Crystal & Space group & Method & Remark & Highest zone-center phonon [cm-1] \\
\hline
Ba$_{2}$Nb$_{15}$O$_{32}$ & No. 148 & r²SCAN & without LO-TO splitting & 784 \\
Mn$_{3}$Fe$_{2}$Co & No. 8 & MEAM (force field) & without LO-TO splitting & 264 \\